First-principles data

compound & symmetry & case & method & remark & RPBE activation energy for N2* dissociation [eV] & dissociative chemisorption energy of N2 with fragments on neighbouring sites at the RPBE level [eV] \\
\hline
Ti5O4 & #87 & (130) surface & RPBE & on (130), next to Ti & 0.26 & -2.64 \\